First-principles data

* O₄PtTi (I4₁md): r2SCAN + SOC (remark: The undoped crystal's own electrons and holes change the coefficient by 10 μV/K or more up to 10¹⁹ per cm³ at 900 K, and the second set's often at heavier doping and lower temperature too. Those values hang on the gap, and on giving electrons and holes the same relaxation time. r2SCAN usually makes a gap too narrow. HSE06 gives these bands a gap of 2.34 eV) undoped carriers of each sign (600 K) 1.3e+16 per cm³, undoped carriers of each sign (900 K) 7.7e+17 per cm³
* Cu2CdSnSe3S (Cm): r2SCAN + SOC (remark: The undoped crystal's own electrons and holes change the coefficient by 10 μV/K or more up to 10¹⁹ per cm³ at 300 K, up to 10²⁰ at 600 K and up to 10²⁰ at 900 K, and the second set's often at heavier doping and lower temperature too. Those values, of which some even have their sign reversed, hang on the gap, and on giving electrons and holes the same relaxation time. r2SCAN usually makes a gap too narrow. HSE06 gives these bands a gap of 0.71 eV) undoped carriers of each sign (300 K) 7.3e+17 per cm³, undoped carriers of each sign (600 K) 4.8e+18 per cm³, undoped carriers of each sign (900 K) 1.5e+19 per cm³
* GeN₄SnZn₂ (I4̄): r2SCAN + SOC (remark: The undoped crystal's own electrons and holes change the coefficient by 10 μV/K or more up to 10¹⁸ per cm³ at 900 K, and the second set's often at heavier doping and lower temperature too. Those values hang on the gap, and on giving electrons and holes the same relaxation time. r2SCAN usually makes a gap too narrow. HSE06 gives these bands a gap of 2.03 eV) undoped carriers of each sign (900 K) 4.7e+16 per cm³
* Ag₂AlInSe₄ (I4̄): r2SCAN + SOC (remark: The undoped crystal's own electrons and holes change the coefficient by 10 μV/K or more up to 10¹⁸ per cm³ at 900 K, and the second set's often at heavier doping and lower temperature too. Those values hang on the gap, and on giving electrons and holes the same relaxation time. r2SCAN usually makes a gap too narrow. HSE06 gives these bands a gap of 1.57 eV) undoped carriers of each sign (600 K) 1.2e+15 per cm³, undoped carriers of each sign (900 K) 7.5e+16 per cm³
* Ag₂S₄SnZn (I4̄2m): HSE06 + SOC undoped carriers of each sign (900 K) 1.2e+16 per cm³
* BiInSe₂ (R3m): r2SCAN + SOC (remark: The undoped crystal's own electrons and holes change the coefficient by 10 μV/K or more up to 10¹⁸ per cm³ at 300 K, up to 10¹⁹ at 600 K and up to 10²⁰ at 900 K, and the second set's often at heavier doping and lower temperature too. Those values hang on the gap, and on giving electrons and holes the same relaxation time. r2SCAN usually makes a gap too narrow. HSE06 gives these bands a gap of 0.20 eV) undoped carriers of each sign (300 K) 1e+17 per cm³, undoped carriers of each sign (600 K) 3e+18 per cm³, undoped carriers of each sign (900 K) 1.6e+19 per cm³
* BiTe₂ (C2/m): HSE06 + SOC undoped carriers of each sign (300 K) 1.7e+17 per cm³, undoped carriers of each sign (600 K) 3.1e+18 per cm³, undoped carriers of each sign (900 K) 1.5e+19 per cm³
* β-SnS (Cmcm): HSE06 + SOC undoped carriers of each sign (300 K) 1.1e+14 per cm³, undoped carriers of each sign (600 K) 7e+16 per cm³, undoped carriers of each sign (900 K) 8.5e+17 per cm³
* rock-salt AgF (Fm-3m): r2SCAN + SOC (remark: The undoped crystal's own electrons and holes change the coefficient by 10 μV/K or more up to 10²¹ per cm³ at 300 K, up to 10²¹ at 600 K and up to 10²¹ at 900 K, and the second set's often at heavier doping and lower temperature too. Those values hang on the overlap, and on giving electrons and holes the same relaxation time. r2SCAN can close a real gap. HSE06 gives these bands a gap of 1.31 eV) undoped carriers of each sign (300 K) 7.7e+19 per cm³, undoped carriers of each sign (600 K) 1.6e+20 per cm³, undoped carriers of each sign (900 K) 2.5e+20 per cm³
* Mg₂N₂Zn (I4/mmm): HSE06 + SOC undoped carriers of each sign (900 K) 8.7e+16 per cm³
* CaSc₂Te₄ (P2/m): r2SCAN + SOC (remark: The undoped crystal's own electrons and holes change the coefficient by 10 μV/K or more up to 10¹⁸ per cm³ at 300 K, up to 10¹⁹ at 600 K and up to 10²⁰ at 900 K, and the second set's often at heavier doping and lower temperature too. Those values hang on the gap, and on giving electrons and holes the same relaxation time. r2SCAN usually makes a gap too narrow. HSE06 gives these bands a gap of 0.54 eV) undoped carriers of each sign (300 K) 1.9e+17 per cm³, undoped carriers of each sign (600 K) 4e+18 per cm³, undoped carriers of each sign (900 K) 1.6e+19 per cm³
* B (Pnnm): r2SCAN + SOC undoped carriers of each sign (900 K) 1.1e+16 per cm³
* Cu2GeO3 (Imm2): HSE06 + SOC undoped carriers of each sign (900 K) 5.7e+16 per cm³
* HgSe₂Zn (Cm): HSE06 + SOC undoped carriers of each sign (600 K) 2.5e+15 per cm³, undoped carriers of each sign (900 K) 8.2e+16 per cm³
* InS₃Si (C2/m): r2SCAN + SOC undoped carriers of each sign (900 K) 3.7e+15 per cm³
* Ag₂MgSnTe₄ (I4̄2m): HSE06 + SOC undoped carriers of each sign (600 K) 2.5e+16 per cm³, undoped carriers of each sign (900 K) 5.6e+17 per cm³
* C₈H₅N₄NaO₄ (P1̄): r2SCAN + SOC (remark: The holes are so heavy that they may hop rather than move in bands, which the calculation assumes) undoped carriers of each sign (900 K) 2e+16 per cm³
* S₄SeTe₂Y₄ (C2/m): r2SCAN + SOC undoped carriers of each sign (900 K) 1.9e+16 per cm³
* BiLaOSe₂ (P4/nmm): r2SCAN + SOC (remark: The undoped crystal's own electrons and holes change the coefficient by 10 μV/K or more up to 10¹⁹ per cm³ at 600 K and up to 10²⁰ at 900 K, and the second set's often at heavier doping and lower temperature too. Those values, of which some even have their sign reversed, hang on the gap, and on giving electrons and holes the same relaxation time. r2SCAN usually makes a gap too narrow. HSE06 gives these bands a gap of 0.44 eV) undoped carriers of each sign (300 K) 3.8e+16 per cm³, undoped carriers of each sign (600 K) 2.6e+18 per cm³, undoped carriers of each sign (900 K) 1.4e+19 per cm³
* Mg₅Pd₁₀Si₁₆ (F4̄3m): r2SCAN + SOC (remark: The undoped crystal's own electrons and holes change the coefficient by 10 μV/K or more up to 10²¹ per cm³ at 300 K, up to 10²¹ at 600 K and up to 10²¹ at 900 K, and the second set's often at heavier doping and lower temperature too. Those values, of which some even have their sign reversed, hang on the overlap, and on giving electrons and holes the same relaxation time. HSE06 gives these bands no gap) undoped carriers of each sign (300 K) 3.6e+20 per cm³, undoped carriers of each sign (600 K) 5.5e+20 per cm³, undoped carriers of each sign (900 K) 7.9e+20 per cm³
* In4SnS8 (R3m): HSE06 + SOC undoped carriers of each sign (900 K) 5.3e+16 per cm³
* AgNbS₃ (Cmcm): HSE06 + SOC undoped carriers of each sign (300 K) 4.2e+16 per cm³, undoped carriers of each sign (600 K) 1.9e+18 per cm³, undoped carriers of each sign (900 K) 9.2e+18 per cm³
* CuPtAsS2 (Cmc21): HSE06 + SOC undoped carriers of each sign (300 K) 2.7e+15 per cm³, undoped carriers of each sign (600 K) 5.9e+17 per cm³, undoped carriers of each sign (900 K) 5.7e+18 per cm³
* BaYAgSe3 (Cmcm): HSE06 + SOC undoped carriers of each sign (900 K) 2.6e+14 per cm³
* RuGa2 (Fddd): HSE06 + SOC undoped carriers of each sign (600 K) 2.2e+17 per cm³, undoped carriers of each sign (900 K) 2.7e+18 per cm³
* AuLaSb₂ (P4/nmm): r2SCAN + SOC (remark: The undoped crystal's own electrons and holes change the coefficient by 10 μV/K or more up to 10²¹ per cm³ at 300 K, up to 10²¹ at 600 K and up to 10²¹ at 900 K, and the second set's often at heavier doping and lower temperature too. Those values, of which some even have their sign reversed, hang on the overlap, and on giving electrons and holes the same relaxation time. r2SCAN can close a real gap. HSE06 gives these bands no gap) undoped carriers of each sign (300 K) 1.1e+21 per cm³, undoped carriers of each sign (600 K) 1.2e+21 per cm³, undoped carriers of each sign (900 K) 1.2e+21 per cm³
* Au₂CaGeSe₄ (I222): r2SCAN + SOC (remark: The undoped crystal's own electrons and holes change the coefficient by 10 μV/K or more up to 10¹⁸ per cm³ at 900 K, and the second set's often at heavier doping and lower temperature too. Those values hang on the gap, and on giving electrons and holes the same relaxation time. r2SCAN usually makes a gap too narrow. HSE06 gives these bands a gap of 1.52 eV) undoped carriers of each sign (600 K) 9.8e+14 per cm³, undoped carriers of each sign (900 K) 7.1e+16 per cm³
* AgAsSr (P6₃/mmc): r2SCAN + SOC (remark: The undoped crystal's own electrons and holes change the coefficient by 10 μV/K or more up to 10¹⁸ per cm³ at 300 K, up to 10¹⁹ at 600 K and up to 10¹⁹ at 900 K, and the second set's often at heavier doping and lower temperature too. Those values, of which some even have their sign reversed, hang on the gap, and on giving electrons and holes the same relaxation time. r2SCAN usually makes a gap too narrow. HSE06 gives these bands a gap of 0.32 eV) undoped carriers of each sign (300 K) 1.5e+17 per cm³, undoped carriers of each sign (600 K) 1.2e+18 per cm³, undoped carriers of each sign (900 K) 4.4e+18 per cm³
* IrBi2 (P21/c): r2SCAN + SOC (remark: The undoped crystal's own electrons and holes change the coefficient by 10 μV/K or more up to 10²⁰ per cm³ at 300 K, up to 10²⁰ at 600 K and up to 10²¹ at 900 K, and the second set's often at heavier doping and lower temperature too. Those values, of which some even have their sign reversed, hang on the overlap, and on giving electrons and holes the same relaxation time. HSE06 gives these bands a gap of 0.07 eV) undoped carriers of each sign (300 K) 1.8e+19 per cm³, undoped carriers of each sign (600 K) 4.6e+19 per cm³, undoped carriers of each sign (900 K) 1.1e+20 per cm³
* AuBaLaS₂Se (Cmcm): r2SCAN + SOC undoped carriers of each sign (900 K) 9.1e+14 per cm³
* pyrite-type OsS₂ (Pa3̄): r2SCAN + SOC (remark: The undoped crystal's own electrons and holes change the coefficient by 10 μV/K or more up to 10²⁰ per cm³ at 300 K, up to 10²¹ at 600 K and up to 10²¹ at 900 K, and the second set's often at heavier doping and lower temperature too. Those values, of which some even have their sign reversed, hang on the gap, and on giving electrons and holes the same relaxation time. r2SCAN usually makes a gap too narrow. HSE06 gives these bands a gap of 0.67 eV) undoped carriers of each sign (300 K) 5.3e+18 per cm³, undoped carriers of each sign (600 K) 3.1e+19 per cm³, undoped carriers of each sign (900 K) 7.3e+19 per cm³
* B20 CoSi (P213): r2SCAN + SOC (remark: The undoped crystal's own electrons and holes change the coefficient by 10 μV/K or more up to 10²¹ per cm³ at 300 K, up to 10²¹ at 600 K and up to 10²¹ at 900 K, and the second set's often at heavier doping and lower temperature too. Those values, of which some even have their sign reversed, hang on the overlap, and on giving electrons and holes the same relaxation time. HSE06 gives these bands no gap) undoped carriers of each sign (300 K) 3.2e+20 per cm³, undoped carriers of each sign (600 K) 5.6e+20 per cm³, undoped carriers of each sign (900 K) 9.2e+20 per cm³